* BaB2S4 (R-3c): r2SCAN+rVV10 average Bader volume per Ba atom 28.2 Å³, average Bader volume per B atom 4.4 Å³, average Bader volume per S atom 32.2 Å³